Computed values

Q: What does r²SCAN+rVV10 give for ZrNiAl-type ScRuSi?
A: The cell volume V is 137.2 Å³ and the number of atoms in the cell is 9.